Computed values

| Formula | Symmetry | Theory | Result |
|---|---|---|---|
| KNaTeBr6 | P312 | PET-OMat-S (machine-learned potential) | unit cell volume 350.7 Å³; number of atoms in the cell 9 |
| ordered Sc<sub>2</sub>Si<sub>0.5</sub>Ge<sub>0.5</sub>S | I-4m2 | r2SCAN+SOC | cell volume (16 atoms) 308.8 Å³ |
| calcium rhodium arsenide (CaRhAs) | P2<sub>1</sub>3 | SCAN+rVV10 | cell volume (Z = 4) 251.9 Å³; volume per atom 20.99 Å³ |
| beryllium aluminum tin nitride (BeAl<sub>2</sub>SnN<sub>4</sub>) | Pmc2<sub>1</sub> | r2SCAN | unit cell volume (32 atoms) 342.7 Å³; volume per atom 10.71 Å³ |
| WCl6 | Im-3m | LDA | unit cell volume (14 atoms) 432.7 Å³ |
| intermetallic Ti<sub>2</sub>NbAl<sub>3</sub> | P-3m1 | LDA | conventional cell volume (6 atoms) 94.11 Å³ |
| w-AlN | - | PBE | volume of the unit cell 42.51 Å³; number of atoms in the cell 4; volume per atom 10.63 Å³ |
| In<sub>2</sub>SbAlAs<sub>4</sub> | P3m1 | PBEsol | conventional cell volume (8 atoms) 220.5 Å³ |
| In<sub>4</sub>AlGaSe<sub>3</sub>S<sub>3</sub> | Cm | PBE+D3(BJ) | unit cell volume (24 atoms) 567.5 Å³; volume per atom 23.65 Å³ |
| Pb3Hg3STe5 | Pmmm | PBE | unit-cell volume 373.4 Å³; number of atoms in the cell 12 |
| intermetallic MoCr<sub>5</sub> | Cmmm | r2SCAN | unit cell volume 160.2 Å³; number of atoms in the cell 12; volume per atom 13.35 Å³ |
| CrVTcO6 | P42nm | r2SCAN+U | unit cell volume (Z = 2) 183.2 Å³ |
| cesium lanthanum indium iodide (CsLaIn<sub>4</sub>I<sub>8</sub>) | P1 | r2SCAN+rVV10 | volume of the conventional unit cell (14 atoms) 565.2 Å³ |
| intermetallic YZrPt<sub>4</sub> | F-43m | PET-OMat-S (machine-learned potential) | volume of the unit cell 439.1 Å³; number of atoms in the cell 24 |
| intermetallic MgAg<sub>8</sub>Sn<sub>2</sub> | C2/m | PBEsol | cell volume V (22 atoms) 396.1 Å³; volume per atom 18.00 Å³ |
| InAlO3 | P63/mmc | r2SCAN | volume of the conventional unit cell (10 atoms) 108.7 Å³ |
| NaHF2 | R-3m | LC-ωPBE | unit cell volume (hexagonal axes) 145.1 Å³; number of formula units Z 3 |
| cubic Laves phase GdPt<sub>2</sub> | - | HSEsol | unit cell volume (Z = 8) 440.4 Å³ |
| gallium sulfide (GaS) | R3m | HSE06+D3 | unit cell volume (hexagonal axes) 249.7 Å³; number of formula units Z 6; volume per atom 20.81 Å³ |
| intermetallic Ni<sub>2</sub>Pd | Immm | r2SCAN | volume of the conventional unit cell 72.90 Å³; number of atoms in the cell 6 |
| intermetallic Ti<sub>3</sub>VMo<sub>4</sub>Pd<sub>4</sub> | I4mm | SevenNet-l3i5 (machine-learned potential) | cell volume (24 atoms) 374.7 Å³; volume per atom 15.61 Å³ |
| As2SSe2 | R-3m | PET-OMAD-S+D3(BJ) (machine-learned potential) | cell volume V (hexagonal axes) 305.0 Å³; number of formula units Z 3 |
| strontium calcium cadmium oxide (SrCa<sub>2</sub>CdO<sub>4</sub>) | Cmmm | r2SCAN+rVV10 | unit-cell volume (16 atoms) 227.5 Å³; volume per atom 14.22 Å³ |
| Pt2Mo-type VNi<sub>2</sub> | Immm | PBEsol | unit cell volume 65.88 Å³; number of atoms in the cell 6 |
| CuSc<sub>23</sub>Se<sub>24</sub>S<sub>24</sub> | P1 | r2SCAN | volume of the conventional unit cell (Z = 1) 1552 Å³ |
| CsKLi<sub>4</sub>Se<sub>2</sub>S | P4/nmm | HSE06 | unit-cell volume 417.4 Å³; number of atoms in the cell 18 |
| copper platinum fluoride (CuPtF<sub>6</sub>) | P-1 | r2SCAN | cell volume 96.72 Å³; number of atoms in the cell 8 |
| LiTi3N4 | I4/mmm | r2SCAN | conventional cell volume (16 atoms) 146.4 Å³ |
| SnPo | F-43m | r2SCAN | unit cell volume (8 atoms) 387.1 Å³; volume per atom 48.38 Å³ |
| LaPd2Sn2 | C2/m | vdW-DF-C09 | volume of the unit cell 227.8 Å³; number of atoms in the cell 10 |
| BaMn(SeO<sub>4</sub>)<sub>2</sub> | R-3 | r2SCAN+U | unit cell volume (hexagonal axes) 511.9 Å³; number of atoms in the cell 36 |
| VNi2Si | P21/m | PET-OMAD-S (machine-learned potential) | cell volume V (Z = 2) 90.85 Å³; volume per atom 11.36 Å³ |